According to r2SCAN meta-GGA, TaNb in Pm-3m has a unit cell volume of 36.18 Å³ and a number of atoms in the cell of 2.

At the r2SCAN meta-GGA level, Rb9Cu9W2S13 in P2_1, #4 shows a conventional cell volume of 2018 Å³ and a number of atoms in the cell of 66.

At the GGA-PBEsol level, CsHg2GaSe4 in I222, #23 shows a unit cell volume of 501.7 Å³ and a number of formula units Z of 2.

At the HISS level, MnGaSi in I4/mmm shows a unit cell volume (12 atoms) of 154.5 Å³.

According to r²SCAN+rVV10, MgZrAs2Se6 in Pc has a unit cell volume of 482.8 Å³, a number of formula units Z of 2 and a volume per atom of 24.14 Å³.

At the r²SCAN+rVV10 level, C11H19N4O4P in P-1, #2 shows a volume of the conventional unit cell of 663.0 Å³ and a number of formula units Z of 2.

At the MACE-MPA-0 (machine-learned potential) level, Mg2La3AlO8 in Amm2, #38 shows a volume of the unit cell of 372.6 Å³, a number of formula units Z of 2 and a volume per atom of 13.31 Å³.

According to r2SCAN meta-GGA, CsCuSe in P6_3/mmc, #194 has a cell volume V of 170.8 Å³, a number of formula units Z of 2 and a volume per atom of 28.46 Å³.